DFT results

trigonal BaHfO8P2 (P-3), T = 300 K by r²SCAN -> cutoff frequency for 50% of the phonon heat transport 67 1/cm, cutoff frequency for 90% of the phonon heat transport 301 1/cm
monoclinic AgAsO4 (C2/c), T = 300 K by r²SCAN -> cutoff frequency for 50% of the phonon heat transport 52 1/cm, cutoff frequency for 90% of the phonon heat transport 179 1/cm
orthorhombic AlMgNO (Pca21), T = 600 K by r²SCAN -> cutoff frequency for 50% of the phonon heat transport 145 1/cm, cutoff frequency for 90% of the phonon heat transport 370 1/cm
orthorhombic Ca3MgSn2 (Ibam), T = 300 K by r²SCAN -> cutoff frequency for 50% of the phonon heat transport 42 1/cm, cutoff frequency for 90% of the phonon heat transport 178 1/cm
NaBaP (P-62m), at 300 K by r2SCAN+rVV10 -> cutoff frequency for 50% of the phonon heat transport 43 1/cm, cutoff frequency for 90% of the phonon heat transport 133 1/cm
beta-cadmium diphosphide (P43212), T = 600 K by r²SCAN -> cutoff frequency for 50% of the phonon heat transport 32 1/cm, cutoff frequency for 90% of the phonon heat transport 59 1/cm
beta-SeTi2, T = 600 K by r²SCAN -> cutoff frequency for 50% of the phonon heat transport 76 1/cm, cutoff frequency for 90% of the phonon heat transport 159 1/cm
hexagonal Rh3W (P63/mmc), T = 600 K by r²SCAN -> cutoff frequency for 50% of the phonon heat transport 113 1/cm, cutoff frequency for 90% of the phonon heat transport 195 1/cm
trigonal CTAS (P321), T = 300 K by r²SCAN -> cutoff frequency for 50% of the phonon heat transport 118 1/cm, cutoff frequency for 90% of the phonon heat transport 479 1/cm
Ti(AsO4)F (C2/c), at 300 K by r²SCAN -> cutoff frequency for 50% of the phonon heat transport 70 1/cm, cutoff frequency for 90% of the phonon heat transport 287 1/cm
monoclinic Al8Mo3 (C2/m), T = 300 K by r²SCAN -> cutoff frequency for 50% of the phonon heat transport 112 1/cm, cutoff frequency for 90% of the phonon heat transport 244 1/cm
Sr7Hf(BO3)6 (R-3), at 300 K by r²SCAN -> cutoff frequency for 50% of the phonon heat transport 37 1/cm, cutoff frequency for 90% of the phonon heat transport 160 1/cm
tetragonal AlCo2Nb2Sb (I-42d), T = 300 K by r²SCAN -> cutoff frequency for 50% of the phonon heat transport 83 1/cm, cutoff frequency for 90% of the phonon heat transport 174 1/cm
pyrochlore Lu2Ge2O7 (Fd-3m), at 300 K by r²SCAN -> cutoff frequency for 50% of the phonon heat transport 65 1/cm, cutoff frequency for 90% of the phonon heat transport 242 1/cm
Co2(AsO4)Cl (P21/m), at 300 K by r2SCAN+U -> cutoff frequency for 50% of the phonon heat transport 55 1/cm, cutoff frequency for 90% of the phonon heat transport 150 1/cm
tetragonal Cl2Fe2O4Sr3 (I4/mmm), T = 600 K by r2SCAN+U -> cutoff frequency for 50% of the phonon heat transport 87 1/cm, cutoff frequency for 90% of the phonon heat transport 361 1/cm
monoclinic molybdenum ditelluride (P21/m), T = 300 K by r2SCAN+rVV10 -> cutoff frequency for 50% of the phonon heat transport 44 1/cm, cutoff frequency for 90% of the phonon heat transport 88 1/cm
cubic AsBa2O6Sc (Fm-3m), T = 600 K by r²SCAN -> cutoff frequency for 50% of the phonon heat transport 73 1/cm, cutoff frequency for 90% of the phonon heat transport 216 1/cm
triclinic Au2F8Sn (P-1), T = 300 K by r2SCAN+rVV10 -> cutoff frequency for 50% of the phonon heat transport 39 1/cm, cutoff frequency for 90% of the phonon heat transport 208 1/cm
tetragonal B2V3 (P4/mbm), T = 600 K by r²SCAN -> cutoff frequency for 50% of the phonon heat transport 159 1/cm, cutoff frequency for 90% of the phonon heat transport 257 1/cm
6H-perovskite Ba3Ir2O9Zr, T = 300 K by r²SCAN -> cutoff frequency for 50% of the phonon heat transport 57 1/cm, cutoff frequency for 90% of the phonon heat transport 205 1/cm
CdO (P63mc), at 300 K by r²SCAN -> cutoff frequency for 50% of the phonon heat transport 59 1/cm, cutoff frequency for 90% of the phonon heat transport 140 1/cm
monoclinic Ba2S2Se2Sn (P21/m), T = 300 K by r2SCAN+rVV10 -> cutoff frequency for 50% of the phonon heat transport 27 1/cm, cutoff frequency for 90% of the phonon heat transport 162 1/cm
Rb3Ta(O2)4 (I-42m), at 300 K by r²SCAN -> cutoff frequency for 50% of the phonon heat transport 37 1/cm
Ba2SrCaSe4 (P2/m), at 600 K by r2SCAN+rVV10 -> cutoff frequency for 50% of the phonon heat transport 45 1/cm, cutoff frequency for 90% of the phonon heat transport 95 1/cm
monoclinic Pt2Se6Sn (C2/m), T = 300 K by r2SCAN+rVV10 -> cutoff frequency for 50% of the phonon heat transport 53 1/cm, cutoff frequency for 90% of the phonon heat transport 109 1/cm
spinel CdFe2O4 (Fd-3m), at 600 K by r2SCAN+U -> cutoff frequency for 50% of the phonon heat transport 56 1/cm, cutoff frequency for 90% of the phonon heat transport 204 1/cm
V2B3 (Cmcm), at 600 K by r²SCAN -> cutoff frequency for 50% of the phonon heat transport 143 1/cm, cutoff frequency for 90% of the phonon heat transport 248 1/cm
α-iron tetraphosphide (P21/c), T = 600 K by r²SCAN -> cutoff frequency for 50% of the phonon heat transport 126 1/cm, cutoff frequency for 90% of the phonon heat transport 236 1/cm
NaYGeO4 (Pnma), at 300 K by r²SCAN -> cutoff frequency for 50% of the phonon heat transport 61 1/cm, cutoff frequency for 90% of the phonon heat transport 148 1/cm
orthorhombic Ba3PtSe2 (Immm), T = 600 K by r2SCAN+rVV10 -> cutoff frequency for 50% of the phonon heat transport 39 1/cm, cutoff frequency for 90% of the phonon heat transport 93 1/cm
cubic Mg6MnSe8 (Fm-3m), T = 600 K by r²SCAN -> cutoff frequency for 50% of the phonon heat transport 56 1/cm, cutoff frequency for 90% of the phonon heat transport 147 1/cm